{"formula": "Ca₂NiSi₃", "sg": "No. 69", "xc": "r2SCAN meta-GGA", "Tc (μ* = 0.10) [K]": 0.00, "Tc (μ* = 0.16) [K]": 0.00}
{"formula": "Sc₂Ga₂Te", "sg": "No. 166", "xc": "PBEsol with spin–orbit coupling", "Tc (μ* = 0.10) [K]": 0.00, "Tc (μ* = 0.16) [K]": 0.00}
{"formula": "Ti₂CN", "sg": "No. 166", "xc": "r2SCAN meta-GGA", "Tc (μ* = 0.10) [K]": 3.8, "Tc (μ* = 0.16) [K]": 0.88}
{"formula": "YAlSi", "sg": "Cmcm", "xc": "r2SCAN meta-GGA", "Tc (μ* = 0.10) [K]": 0.00, "Tc (μ* = 0.16) [K]": 0.00}